| compound | symmetry | system | experimental value | method | remark | result |
|---|---|---|---|---|---|---|
| InSn2VCl8 | P-1, No. 2 | - | - | r²SCAN+U+rVV10 shifted to the HSE06 gap | - | calculated absorption onset energy minus bandgap 0.11 eV; direct absorption edge (α = 10 μm⁻¹) 4.64 eV; α_dir(589 nm) 0.00 per μm; ideal solar cell efficiency for a 0.5 μm thick absorber with direct absorption only 13.2 % |
| Zr4NiGe | I422, No. 97 | - | - | DFT (r2SCAN) | metallic, and in good metals electrons carry most of the heat | κel at 300 K from the Wiedemann–Franz relation 7.4 W m-1 K-1; Pugh ratio (K/G) 3.56; P-wave velocity VP 4.84 km/s; transverse speed of sound 2.19 km/s; mean sound speed 2.47 km/s; characteristic Debye temperature Θ 274 K; minimum phonon thermal conductivity 0.71 W m-1 K-1 |
| Sr2Zn5Ga | Cmcm, No. 63 | - | - | DFT (r2SCAN) | - | density of states at the Fermi energy 0.56 per eV per atom |
| Y2CoF8 | C2/m, No. 12 | - | - | r²SCAN+U | - | average partial charge on yttrium by Bader partitioning 2.42 e; average partial charge on cobalt by Bader partitioning 1.57 e; average partial charge on fluorine by Bader partitioning -0.80 e |
| Ca2IrGa12 | P4/mmm, No. 123 | - | - | DFT (r2SCAN) | - | average partial charge on calcium by Bader partitioning 1.38 e; average partial charge on iridium by Bader partitioning -1.42 e; average partial charge on gallium by Bader partitioning -0.11 e |
| Ti2GaAl4Ge | C2/m, No. 12 | (31-2) face, slab: large | - | BEEF-vdW, on RPBE's structures | - | H adsorption energy (BEEF-vdW) -0.24 eV; N adsorption energy (BEEF-vdW) -1.08 eV; BEEF-vdW adsorption energy difference (H minus N) 0.84 eV |
| Ca5P8 | C2/m, No. 12 | Si(P) defect, 4i site at (0.45, 0, 0.34) | - | r²SCAN with HSE06 band edges | further charges may be stable | (1+/1−) CTL above the VBM 0.17 eV; (1+/1−) CTL below the CBM 1.71 eV |
| BaSrMgAsP | Cmc21, No. 36 | - | - | r²SCAN+rVV10 | - | Mg a-axis RMS displacement at 298 K 0.093 Å; √⟨u_b²⟩ of Mg at 298 K 0.100 Å; u_rms,∥c(Mg, 298 K) 0.114 Å; As a-axis RMS displacement at 298 K 0.088 Å; √⟨u_b²⟩ of As at 298 K 0.097 Å; u_rms,∥c(As, 298 K) 0.092 Å |
| LaCo4B | P6/mmm, No. 191 | Sr(La) defect (20-fold site), site fraction 1/6 | - | PET-OMat-S (machine-learned potential) | - | substitutional energy 1.32 eV |
| orthorhombic Fe3B | Pnma, No. 62 | - | - | DFT (r2SCAN) | - | total magnetic moment per atom 1.79 μ_B/atom |
| inverse spinel CuCo2O4 | Imma, No. 74 | - | - | r²SCAN+U | - | Cu a-axis RMS displacement at 298 K 0.060 Å; √⟨u_b²⟩ of Cu at 298 K 0.058 Å; u_rms,∥c(Cu, 298 K) 0.058 Å; Co a-axis RMS displacement at 298 K 0.059 Å; √⟨u_b²⟩ of Co at 298 K 0.061 Å; u_rms,∥c(Co, 298 K) 0.059 Å |
| NASICON NaSn2(PO4)3 | R-3c, No. 167 | Al(Sn) defect, at the allowed chemical potentials that minimize its formation energy | - | r²SCAN with HSE06 band edges | further charges may be stable | formation energy in the 0 charge state with the Fermi level at the valence band maximum 1.29 eV; formation energy in the -1 charge state with the Fermi level at the valence band maximum 3.04 eV |
| LaPd4Bi | F-43m, No. 216 | - | - | DFT (r2SCAN) | - | total magnetic moment per atom 0.08 μ_B/atom |
| Rh2GaB2 | I4/mmm, No. 139 | - | - | DFT (r2SCAN) | - | zz component of the Rh electric-field-gradient tensor in its principal axis system -3.43 ×10²¹ V/m²; asymmetry parameter η of the Rh EFG tensor 0.00; zz component of the Ga electric-field-gradient tensor in its principal axis system 2.02 ×10²¹ V/m²; asymmetry parameter η of the Ga EFG tensor 0.00; Ga NQCC (absolute value) 8.34 MHz; position of the highest-frequency peak in the gallium NQR spectrum 4.17 MHz |
| Gd2HfO5 | C2/c | - | - | DFT (r2SCAN) | - | slope of ln(magnetic moment) vs. ln(volume) 0.01; bulk modulus B 136 GPa |
| xenotime YPO4 | I41/amd, No. 141 | electron transport | - | r²SCAN + spin-orbit coupling | - | S (300 K, doping 1e+18 cm⁻³) -685 μV K⁻¹; S (300 K, doping 1e+19 cm⁻³) -487 μV K⁻¹; S (300 K, doping 1e+20 cm⁻³) -292 μV K⁻¹; S (300 K, doping 1e+21 cm⁻³) -118 μV K⁻¹ |
| PbZr3O4F6 | Fm-3m | at 600 K | - | DFT (r2SCAN) | - | median mean free path of heat-carrying phonons 2.9 nm; median group velocity of heat-carrying phonons 2.3 km/s; thermal-conductivity-weighted median phonon lifetime 1.1 ps |
| RhGe on top of Si(110) | - | - | - | r²SCAN with HSE06 band edges | - | φBn 0.627 eV; φBp 0.492 eV |
| Si | - | Al(Si)-Pt(Si) complex | - | hybrid DFT (HSE06) | - | (1+/0) CTL above the VBM 0.34 eV; (1+/0) CTL below the CBM 0.80 eV; (0/1−) CTL above the VBM 0.65 eV; (0/1−) CTL below the CBM 0.49 eV |
| FeNi | R-3m | - | Fe0.5Ni0.5 (alloy, Fm-3m): ordered moment = 2.6 μB (for Fe, neutron diffraction and magnetometry) | rMS-RPBEl | - | density of electronic states g(E) within roughly 0.2 eV on either side of the Fermi level 0.904 states/eV per atom; avg. Fermi velocity vF 3.635 10⁵ m/s; degree of spin polarisation around EF -66.21 %; maximum site-projected spin moment 2.708 Bohr magnetons |
| MoRh2Zn | I4/mmm, No. 139 | at the lattice parameters of TaRh2Zn | - | DFT-PBEsol | - | ρ0λ within the basal plane 13.21 10⁻¹⁶ Ω m²; ρ × λ parallel to the c axis 6.566 10⁻¹⁶ Ω m² |
| V2ReMn | Fm-3m, No. 225 | - | - | DFT (r2SCAN) | - | volume per atom 13.5 Å^3/atom |
| ScHf4Ru5 | P4/mmm | - | - | DFT (r2SCAN) | - | zz component of the Sc electric-field-gradient tensor in its principal axis system -0.22 ×10²¹ V/m²; asymmetry parameter η of the Sc EFG tensor 0.00; Sc NQCC (absolute value) 1.18 MHz; position of the highest-frequency peak in the scandium NQR spectrum 0.253 MHz |
| Sc4Ni3Ga16 | P4/mmm, No. 123 | - | - | DFT (r2SCAN) | - | lightness in the CIE L*a*b* color space 82; CIELAB red-green coordinate a* 0.00; CIE b* -1; C* 1 |